First-principles data

DFT (r2SCAN) run on ScCoZn2 in #63 (remark: metallic, and in good metals electrons carry most of the heat) finished: Pugh's ductility index (B/G) = 3.12, speed of longitudinal sound waves = 4.60 km s⁻¹, shear-wave speed c_s = 2.18 km s⁻¹, mean sound speed = 2.45 km s⁻¹, T_D = 294 K, theoretical minimum κ_L = 0.81 W m-1 K-1
DFT (r2SCAN) run on YMg4S5 in #139 (remark: metallic, and in good metals electrons carry most of the heat) finished: Pugh's ductility index (B/G) = 1.78, speed of longitudinal sound waves = 6.70 km s⁻¹, shear-wave speed c_s = 3.79 km s⁻¹, mean sound speed = 4.22 km s⁻¹, T_D = 474 K, theoretical minimum κ_L = 1.1 W m-1 K-1
DFT (r2SCAN) run on FeGa2Se3S in #1 finished: Pugh's ductility index (B/G) = 1.75, speed of longitudinal sound waves = 4.03 km s⁻¹, shear-wave speed c_s = 2.30 km s⁻¹, mean sound speed = 2.55 km s⁻¹, T_D = 265 K, theoretical minimum κ_L = 0.58 W m-1 K-1
r2SCAN+U run on CrW2O6 in #143 finished: Pugh's ductility index (B/G) = 2.28, speed of longitudinal sound waves = 6.64 km s⁻¹, shear-wave speed c_s = 3.49 km s⁻¹, mean sound speed = 3.91 km s⁻¹, T_D = 525 K, theoretical minimum κ_L = 1.5 W m-1 K-1
DFT (r2SCAN) run on hexagonal diamond Si in P63/mmc finished: Pugh's ductility index (B/G) = 1.43, speed of longitudinal sound waves = 8.99 km s⁻¹, shear-wave speed c_s = 5.41 km s⁻¹, mean sound speed = 5.98 km s⁻¹, T_D = 655 K, theoretical minimum κ_L = 1.5 W m-1 K-1; vs observed: Si (Fd-3m): longitudinal speed of sound 8.43 km/s (approximate, anisotropic), transverse speed of sound 5.84 km/s; Si (diamond, Fd-3m): Debye temperature 640 K (300 K)
DFT (r2SCAN) run on Cu2SiSeS2 in #44 finished: Pugh's ductility index (B/G) = 2.26, speed of longitudinal sound waves = 5.40 km s⁻¹, shear-wave speed c_s = 2.85 km s⁻¹, mean sound speed = 3.18 km s⁻¹, T_D = 358 K, theoretical minimum κ_L = 0.88 W m-1 K-1
r2SCAN+rVV10 run on rock salt EuSe finished: Pugh's ductility index (B/G) = 1.39, speed of longitudinal sound waves = 3.77 km s⁻¹, shear-wave speed c_s = 2.28 km s⁻¹, mean sound speed = 2.52 km s⁻¹, T_D = 247 K, theoretical minimum κ_L = 0.50 W m-1 K-1; vs observed: Debye temperature 232 K (NaCl type, from elastic constants)
DFT (r2SCAN) run on Sr2Mg2GeSi in #99 finished: Pugh's ductility index (B/G) = 1.32, speed of longitudinal sound waves = 5.10 km s⁻¹, shear-wave speed c_s = 3.13 km s⁻¹, mean sound speed = 3.46 km s⁻¹, T_D = 348 K, theoretical minimum κ_L = 0.72 W m-1 K-1
DFT (r2SCAN) run on Ta2CoAl3 in #194 (remark: metallic, and in good metals electrons carry most of the heat) finished: Pugh's ductility index (B/G) = 1.40, speed of longitudinal sound waves = 6.06 km s⁻¹, shear-wave speed c_s = 3.66 km s⁻¹, mean sound speed = 4.05 km s⁻¹, T_D = 493 K, theoretical minimum κ_L = 1.2 W m-1 K-1
r2SCAN+rVV10 run on Rb2MnSe2 in #72 finished: Pugh's ductility index (B/G) = 2.82, speed of longitudinal sound waves = 3.01 km s⁻¹, shear-wave speed c_s = 1.47 km s⁻¹, mean sound speed = 1.66 km s⁻¹, T_D = 155 K, theoretical minimum κ_L = 0.33 W m-1 K-1
DFT (r2SCAN) run on Y2Rh2Sn in #15 (remark: metallic, and in good metals electrons carry most of the heat) finished: Pugh's ductility index (B/G) = 3.25, speed of longitudinal sound waves = 4.43 km s⁻¹, shear-wave speed c_s = 2.07 km s⁻¹, mean sound speed = 2.33 km s⁻¹, T_D = 250 K, theoretical minimum κ_L = 0.62 W m-1 K-1
DFT (r2SCAN) run on Mg4TiIn5 in #123 (remark: metallic, and in good metals electrons carry most of the heat) finished: Pugh's ductility index (B/G) = 2.48, speed of longitudinal sound waves = 3.93 km s⁻¹, shear-wave speed c_s = 2.01 km s⁻¹, mean sound speed = 2.26 km s⁻¹, T_D = 240 K, theoretical minimum κ_L = 0.57 W m-1 K-1